Sr₂Mg₃O₅ in Immm, uniaxial [001] strain of +1.6% | rigid-ion Morse (force field) | lowest optical phonon frequency at Γ (imaginary shown as negative) 62.04 cm-1
HgZn₂S₂Te in P3m1 | r²SCAN | lowest optical phonon frequency at Γ (imaginary shown as negative) 30.07 cm-1 | direction-averaged lattice contribution to the thermal conductivity at 300 K 1.875 W m-1 K-1 | lattice thermal conductivity κ_⊥ (normal to c) at 300 K 2.158 W m-1 K-1 | Tr(κ_L)/3 at 300 K with zero isotopic mass variance 1.899 W m-1 K-1